Computed values

Y8SnSb3Te4 (R-3m)
functional: r2SCAN+rVV10
elastic stiffness constant C<sub>11</sub>: 115 GPa
elastic stiffness constant C<sub>12</sub>: 33.1 GPa
elastic stiffness constant C<sub>13</sub>: 47.0 GPa
elastic stiffness constant C<sub>33</sub>: 96.5 GPa
elastic stiffness constant C<sub>44</sub>: 55.4 GPa
elastic stiffness constant C<sub>14</sub>: -21.0 GPa

CsTmZnSe<sub>3</sub> (Cmcm), calculated at 300 K
functional: r2SCAN+rVV10
50% thermal conductivity accumulation frequency: 39 1/cm
90% thermal conductivity accumulation frequency: 102 1/cm

Zn4Se3S (P-43m), neutral S vacancy, S-rich
functional: DFT (r2SCAN)
formation energy without structural relaxation: 4.59 eV
ΔM<sub>tot</sub>: 0.0 μB

Hf<sub>2</sub>Zr<sub>2</sub>CN<sub>3</sub> (R-3m)
functional: DFT (LDA)
electronic DOS in a window of about ±0.4 eV centered on the Fermi energy: 0.288 states/eV per atom

TiNb<sub>6</sub>Pb (Amm2), with the lattice vectors of TiNb<sub>6</sub>Ga
functional: SCAN+rVV10
electronic DOS in a window of about ±0.2 eV centered on the Fermi energy: 0.944 states/eV per atom

Bi8Se5Cl (R3m), middle pair
functional: rVV10
calculated energy of the lowest unoccupied state relative to the highest occupied state: 0.000 eV

Mo<sub>2</sub>RhAl (P4/mmm)
functional: DFT (LDA)
average band velocity magnitude at E<sub>F</sub>: 2.757 10⁵ m/s

Ba<sub>2</sub>YCoO<sub>5</sub> (P2<sub>1</sub>)
functional: DFT (r2SCAN)
T<sub>N</sub>: 70 K
mean-field estimate of the ordering temperature: 293 K
paramagnetic Curie–Weiss temperature: -279 K
magnon bandwidth: 41 meV
spin-wave velocity v<sub>sw</sub> (maximum): 21 km s⁻¹
lowest magnon propagation speed: 3.5 km s⁻¹